{"formula": "C6H12N2O5", "sg": "C2/c", "xc": "r2SCAN+rVV10", "unit cell volume (100 atoms) [Å³]": 811.0, "volume per atom [Å³]": 8.110}